Calculated properties

Formula; Symmetry; Theory; Result
SiGe; P-4m2; PET-OMAD-S (machine-learned potential); "volume of the unit cell 170.0 Å³; number of formula units Z 4"
Pt4Ba2Sb2S; P-3m1; DFT (PBEsol); volume of the unit cell (Z = 1) 213.2 Å³
NiMnTiHf; P4mm; DFT (PBEsol); "volume of the unit cell 56.33 Å³; number of atoms in the cell 4"
AlAg2BSe4; I-4; vdW-DF2; volume of the unit cell (Z = 2) 390.3 Å³
SnSi2; P-3m1; GFN1-xTB (tight binding); volume of the unit cell (6 atoms) 149.3 Å³
Ru2CaSrO6; I-42m; DFT (PBEsol); "volume of the unit cell 231.7 Å³; number of atoms in the cell 20"
NbTiO4; Cm; r2SCAN+U; volume of the unit cell (Z = 6) 404.3 Å³
Zn2SeO; P-4m2; LAK; "volume of the unit cell 137.1 Å³; number of atoms in the cell 8"
Zr16GaBi15O56; R-3m; r2SCAN meta-GGA; volume of the unit cell (hexagonal axes, Z = 3) 3773 Å³
nickel orthotellurate; P1; r2SCAN+U; "volume of the unit cell 424.4 Å³; number of formula units Z 4"
Mg2TeS; Cm; HSE06 hybrid DFT; "volume of the unit cell 443.3 Å³; number of formula units Z 4"
Ni5Cr; P4/mmm; r2SCAN meta-GGA; "volume of the unit cell 63.72 Å³; number of formula units Z 1"
AlIn3N3P; P3m1; r2SCAN meta-GGA; "volume of the unit cell 131.1 Å³; number of formula units Z 1"
CsClF2; P4/mmm; r2SCAN meta-GGA; "volume of the unit cell (4 atoms) 101.9 Å³; volume per atom 25.48 Å³"
perovskite strontium stannate; Pnma; r2SCAN meta-GGA; "volume of the unit cell 265.4 Å³; number of atoms in the cell 20"
Na4Fr4Te3Se; I4mm; DFT (PBEsol); "volume of the unit cell 924.8 Å³; number of atoms in the cell 24; volume per atom 38.53 Å³"
TiOs2Si; Fm-3m; r2SCAN meta-GGA; "volume of the unit cell 216.3 Å³; number of atoms in the cell 16"
ZnCdS2; Cm; PET-MAD-S 1.6+D3(BJ) (machine-learned potential); volume of the unit cell (16 atoms) 352.5 Å³
hafnium titanate; I41md; DFT (PBEsol); volume of the unit cell (24 atoms) 272.3 Å³
Mo2CaO4; I-4m2; r2SCANh; "volume of the unit cell 334.0 Å³; number of atoms in the cell 28"
RhYSb; P-62m; r2SCAN meta-GGA; volume of the unit cell (9 atoms) 189.2 Å³
LaCO; C2/m; optPBE-vdW; volume of the unit cell (12 atoms) 209.8 Å³
CuSiO; C2; r2SCAN meta-GGA; "volume of the unit cell 1992 Å³; number of atoms in the cell 156"
La(OH)Se; P21/m; r2SCAN meta-GGA; "volume of the unit cell 158.2 Å³; number of atoms in the cell 8; volume per atom 19.78 Å³"